{"compound": "Ni₃PdSi₄", "space_group": "P2₁/m", "method": "r²SCAN", "coefficient of thermal expansion (CTE) in the a direction at room temperature [10⁻⁶/K]": 16.0, "αb (300 K) [10⁻⁶/K]": -7.1, "linear thermal expansion coefficient along the c axis at room temperature [10⁻⁶/K]": 20.0}
{"compound": "ordered In₁.₇₅Ga₀.₂₅O₃", "space_group": "C2/c", "method": "r²SCAN", "coefficient of thermal expansion (CTE) in the a direction at room temperature [10⁻⁶/K]": 6.6, "αb (300 K) [10⁻⁶/K]": 6.8, "linear thermal expansion coefficient along the c axis at room temperature [10⁻⁶/K]": 7.2}